compound & space group & system & functional & remark & result \\
\hline
zinc-blende BN & - & N self-interstitial & DD-RSH-CAM & - & zero-phonon line energy E$_{ZPL}$ for capture of an electron by the defect with charge 0 2.74 eV; structural relaxation energy after a defect of charge 0 captures an electron 0.74 eV; average phonon energy ⟨ħω⟩ for electron trapping at a defect of charge 0 154 meV; lower-bound estimate of the Huang–Rhys parameter S for electron trapping in charge state 0 4.8; classical barrier for nonradiative electron capture in the 0 charge state 1.35 eV; PL peak position for radiative electron capture by the 0 charge state 2.00 eV \\
intermetallic InCu$_2$Sn$_4$ & R$\bar{3}$m, rhombohedral & - & DFT-r2SCAN & - & electronic DOS in a window of about ±0.2 eV centered on the Fermi energy 0.350 states/eV per atom \\
intermetallic TiPdAuIn & F$\bar{4}$3m, cubic & - & DFT-r2SCAN & - & distance between the nearest palladium and indium atoms 2.82 Å; distance between the nearest titanium and gold atoms 2.82 Å \\
CuGePSe & R3m, rhombohedral & - & DFT-r2SCAN & - & reflectance at 450 nm 36 %; reflectance at 550 nm 34 %; reflectance at 633 nm 30 %; reflectance at 650 nm 29 % \\
single-layer α-In$_2$Se$_3$ (tetrahedral In down)/W(110) & - & - & r²SCAN+rVV10 & the sheet didn't stay whole & rigid work of separation 5.003 J/m2; interfacial spacing 2.003 Å; WF of the contact 4.988 eV; vacuum level shift on adding the 2D layer 0.500 eV \\
4H-CSi & - & Ar interstitial & r²SCAN with HSE06 band edges & - & zero-phonon line energy E$_{ZPL}$ for capture of an electron by the defect with charge +2 1.72 eV; structural relaxation energy after a defect of charge +2 captures an electron 0.43 eV; PL peak position for radiative electron capture by the +2 charge state 1.29 eV; 300 K emission peak width (FWHM) for capture of a CBM electron by the +2 charge state 0.43 eV \\
tantalum niobium telluride (TaNb$_2$Te$_6$) & C2/m, monoclinic & - & r²SCAN+rVV10 & - & volumetric mass density 7.85 g/cc; energy relative to the most stable decomposition products 10 meV per atom; energy of cohesion 4.60 eV/atom; DOS at the Fermi level 0.35 per eV per atom \\
F$_3$NpO & C2/m, monoclinic & - & r²SCAN+rVV10 & - & ΔE$_f$ -3.52 eV/atom \\